Calculated properties

Compound, Space group, Case, Method, Remark, Result
BaSrMgSi2O7, "P21, No. 4", -, r²SCAN shifted to the HSE06 gap, -, refractive index at 589 nm for light polarized along b 1.66; index of refraction along c at a wavelength of 589 nm 1.66; real part of the refractive index for E ∥ a at 589 nm 1.67
Mg2GaVO6, "R3, No. 146", -, DFT-r2SCAN, -, shear modulus μ 36.0 GPa; Young's modulus 96.7 GPa; transverse contraction ratio 0.34; D_calc 4.42 g/cm3; modulus of hydrostatic compression 98.8 GPa; universal anisotropy factor AU 34
V5O12, C2, at 300 K, r²SCAN+U, -, a-axis lattice thermal conductivity 1.1 W m⁻¹ K⁻¹; κph ∥ b 1.0 W m⁻¹ K⁻¹; phonon thermal conductivity parallel to c 1.6 W m⁻¹ K⁻¹
Rh6SiB3, "P21/m, No. 11", -, DFT-r2SCAN, -, "plasma frequency ωp 2.60 eV; rms electron group velocity at EF 2.28 ×10⁵ m/s; ρ0λ product 18.5 ×10⁻¹⁶ Ω m²; lowest free-carrier plasma energy 1.95 eV; ωp,max 3.27 eV; best-axis ρλ 11.8 ×10⁻¹⁶ Ω m²"
a-SnGeSe (atomic ratio Sn:Ge:Se = 12:21:67), -, -, r²SCAN with HSE06's shift, a learned potential made the glass, refractive index (1550 nm) 2.586
Fr2Li3Cl5, "C2/m, No. 12", -, DFT-HSE06, -, lowest ω_opt(Γ) (< 0 if imaginary) -74.66 cm⁻¹
SnSbO4, "Cmmm, No. 65", -, DFT-HSE06, -, optical dielectric constant 5.47; n 2.34; Δn 0.327; reflectance R (hν < Eg) 0.161; clamped-ion polarisability 10.9 Å³ per formula unit
CsMnAs, P4/nmm, -, r²SCAN+rVV10, -, √⟨u²⟩ per Cartesian component for Cs at 298 K 0.128 Å; √⟨u²⟩ per Cartesian component for Mn at 298 K 0.104 Å; √⟨u²⟩ per Cartesian component for As at 298 K 0.102 Å
MnFeO4, P2/c, -, r²SCAN+U, -, bulk modulus 204 GPa
Rb4I3Br, Cmmm, -, DFT-HSE06, -, calculated energy band gap 4.87 eV
KAg2Sb, "Fm-3m, No. 225", -, DFT-r2SCAN, -, lowest ω_opt(Γ) (< 0 if imaginary) 22.92 cm⁻¹
Nb2SiS10, "P21212, No. 18", -, DFT-HSE06, -, calculated direct gap Eg^dir 1.18 eV
TlCaInCl6, P-31c, -, r²SCAN+rVV10, -, me* in the ab plane 1.3 m₀; electron effective mass along c 1.3 m₀
Rb2CaMnF6, "Fm-3m, No. 225", -, r²SCAN+U, -, electron occupation of the 4p subshell per rubidium atom 6.0; occupied Rb 4p band centre relative to the VBM -9.95 eV; electron occupation of the 3d subshell per manganese atom 5.1; occupied Mn 3d band centre relative to the VBM -1.67 eV; electron occupation of the 2p subshell per fluorine atom 5.8; occupied F 2p band centre relative to the VBM -3.99 eV
CdSbI, "P21/m, No. 11", -, r²SCAN+rVV10, -, calculated direct gap Eg^dir 0.61 eV; calculated band gap including spin-orbit coupling 0.54 eV
γ-ZrH, -, -, DFT-r2SCAN, -, interband imaginary permittivity ε″ at 3 eV 14; interband imaginary permittivity ε″ at 5 eV 5.5